Ir3Ta (#194) was studied in DFT-PBEsol, where its heat of formation equals -0.7 eV/atom.

Within WC, BiLaO3 (#164) is found to have a calculated VBM–CBM gap of 2.4 eV.

Within LAK, CdAu (#166) (constrained to the AuAg lattice) is found to have an average DOS within approximately ±0.2 eV of the Fermi level of 0.291 states/eV per atom and an average electron speed at the Fermi level of 12.78 10⁵ m/s.

Within r²SCAN+rVV10, TcCs2Br4Cl2 (#12) is found to have a net spin moment of 0.0 μB per atom.

Sn2Ag3GeTe6 (#12) was studied in r²SCAN+rVV10, where its elastic stiffness C46 equals -3.1 GPa.

MgHgSe2 (P-4m2) was studied in r²SCAN+rVV10, where its phonon cutoff frequency equals 311 cm⁻¹, its frequency of the highest longitudinal optical (LO) mode at the Γ point equals 311 cm⁻¹, its centroid of the phonon DOS equals 147 cm⁻¹, its Debye temperature from the mean phonon frequency equals 281 K, its largest gap in the vibrational density of states (VDOS) equals 81 cm⁻¹ and its energy of zero-point lattice vibrations equals 27.3 meV atom⁻¹.

Within r²SCAN+rVV10, the (110) surface of HgZn3Te4 (Pmn21) (ending in ZnTe over Te) is found to have a shift of the outer Zn atoms toward the vacuum, relative to the slab midplane of -0.64 Å and a shift of the outer Te atoms toward the vacuum, relative to the slab midplane of 0.14 Å.

Within PBEsol+DMFT, a (001) surface slab of Ni4Rh3 (~12 Å thick ({100} of the parent cubic lattice), outermost Rh replaced by Co) is found to have a calculated VBM–CBM gap of 0.0 eV.

Within DD-r²SCANH with spin-orbit coupling, Mg11Ba2Tl2Sb2F34 (#2) is found to have a calculated VBM–CBM gap of 8.3 eV.

hexagonal germanium oxide was studied in DFT (r2SCAN), where its distance to the convex hull equals 58 meV atom⁻¹, its cohesive energy equals 4.95 eV/atom and its D_calc equals 4.26 g cm⁻³. In the lab, it shows a cohesive energy of 4.9094 eV per atom (hexagonal, 0 K) and a density of 4.25 g/cm³ (hexagonal, 298 K).

Within PET-OMAD-S (machine-learned potential), RuNb5 (#12) is found to have a K0 of 176 GPa.

Within r²SCAN+rVV10, the P63/mmc Ti2AlC(0001)/Pm-3m ZrRh3(111) interface is found to have a W_sep of 4.97 J/m², a minimum atom–atom distance between film and substrate of 2.46 Å and a contact potential difference Φ(film) − Φ(substrate) of -0.07 eV.